r²SCAN run on Ba6In2P (P21/c) finished: states at the Fermi level per eV per atom of its element (Ba 5d) = 0.29, states at the Fermi level per eV per atom of its element (In 5s) = 0.008, states at the Fermi level per eV per atom of its element (In 5p) = 0.46, states at the Fermi level per eV per atom of its element (P 3p) = 0.049
r²SCAN run on CrMn2C (P21/m) finished: states at the Fermi level per eV per atom of its element (Cr 3d) = 0.34, states at the Fermi level per eV per atom of its element (Mn 3d) = 0.36, states at the Fermi level per eV per atom of its element (C 2p) = 0.066
r²SCAN run on LaPd6B (R-3m) finished: states at the Fermi level per eV per atom of its element (La 5d) = 0.43, states at the Fermi level per eV per atom of its element (La 4f) = 0.030, states at the Fermi level per eV per atom of its element (Pd 4d) = 0.18, states at the Fermi level per eV per atom of its element (B 2p) = 0.28
r²SCAN run on NiIr5 (Pmmn) finished: states at the Fermi level per eV per atom of its element (Ni 3d) = 1.20, states at the Fermi level per eV per atom of its element (Ir 5d) = 1.10